formula	symmetry	case	theory	remark	E_form (E_F at midgap) [eV]
scandium(III) selenide (Sc2Se3)	No. 12	Co substitutional on Sc, Wyckoff position 4g (0, 0.33, 0), chemical potential limit giving the lowest defect formation energy	r2SCAN with HSE06 band edges	-	0.90
MgSO4	Cmcm	interstitial Li, in the growth that favours it most	r2SCAN with HSE06 band edges	further charges may be stable	1.02
InGa2Sb3	No. 9	Ga-on-In antisite, in the growth regime where the defect forms most readily	r2SCAN+rVV10 with HSE06 band edges	-	0.02
CaZrGeO5	P-1	Tm on Ca's site, in the growth that favours it most	r2SCAN with HSE06 band edges	further charges may be stable	0.22
rubidium dihydrogen phosphite (RbH2PO3)	No. 14	Rb vacancy, 4e site (0.4, 0.24, 0.49), in equilibrium with the decomposition products of the host	r2SCAN with HSE06 band edges	further charges may be stable	1.31
Bi2OS2	P4/nmm	S on Bi's site, site 2c at 0.25 0.25 0.63, in the growth that favours it most	r2SCAN+rVV10 with HSE06 band edges	-	1.81
rhombohedral bismuth(III) selenide	No. 166	F substitutional on Se, growth environment most conducive to this defect, lattice site 6c (0, 0, 0.21)	r2SCAN+rVV10 with HSE06 band edges	further charges may be stable	0.51
Li4WO5	No. 2	Tb substitutional on Li, 2i, frac. coords. 0.07 0.19 0.7, growth conditions minimizing the defect's E_form	r2SCAN with HSE06 band edges	further charges may be stable	-0.89
half-Heusler zirconium nickel tin	-	As substitutional on Sn, in the growth regime where the defect forms most readily	r2SCAN with HSE06 band edges	further charges may be stable	-0.06
wurtzite aluminum nitride	No. 186	Fe substitutional on Al, in the growth regime where the defect forms most readily	r2SCAN with HSE06 band edges	-	1.44
Ba4In2Te2Se5	No. 127	Se-on-Te antisite, in the growth regime where the defect forms most readily	r2SCAN+rVV10 with HSE06 band edges	further charges may be stable	0.01
rock-salt strontium selenide	No. 225	As substitutional on Se, in the growth regime where the defect forms most readily	r2SCAN+rVV10 with HSE06 band edges	-	0.71
CaPdP2O7	No. 74	Cl substitutional on O, Wyckoff 16j, (x, y, z) = (0.22, 0.14, 0.44), defect E_f minimized over growth conditions	r2SCAN with HSE06 band edges	-	3.09
Cs2Te2	No. 55	N substitutional on Te, in the growth regime where the defect forms most readily	r2SCAN+rVV10 with HSE06 band edges	-	3.97
BiSiTe3	R-3	Si vacancy, in the growth that favours it most	r2SCAN+rVV10 with HSE06 band edges	further charges may be stable	0.52
BaSbO(BO3)	Pnma	Si on B's site, in the growth that favours it most	r2SCAN with HSE06 band edges	-	1.84
diamond-cubic germanium	-	Hf at a substitutional site, in the growth regime where the defect forms most readily	r2SCAN with HSE06 band edges	further charges may be stable	3.49
Sr2Zr3O8	No. 12	Zr-on-Sr antisite, in the growth regime where the defect forms most readily	r2SCAN with HSE06 band edges	further charges may be stable	-2.01
K3AlP2	No. 2	P-on-Al antisite, 2i, frac. coords. 0.34 0.61 0.99, growth conditions minimizing the defect's E_form	r2SCAN+rVV10 with HSE06 band edges	-	1.22
α-magnesium bismuthide	-	Al substitutional on Mg, Wyckoff position 2d (1/3, 2/3, 0.37), most favorable growth conditions for the defect	r2SCAN+rVV10 with HSE06 band edges	-	0.33
SrSb2F12	No. 2	O substitutional on F, 2i, frac. coords. 0.44 0.79 0.09, growth conditions minimizing the defect's E_form	r2SCAN+rVV10 with HSE06 band edges	-	1.98
CaAl2Si2-type BaCd2As2	-	Ba-on-Cd antisite, in the growth regime where the defect forms most readily	r2SCAN+rVV10 with HSE06 band edges	-	1.65
zinc-blende GeSi	F-43m	Ni on Ge's site, in the growth that favours it most	r2SCAN with HSE06 band edges	further charges may be stable	2.35
SnGeS3	No. 14	Ge-on-Sn antisite, in the growth regime where the defect forms most readily	r2SCAN+rVV10 with HSE06 band edges	-	0.20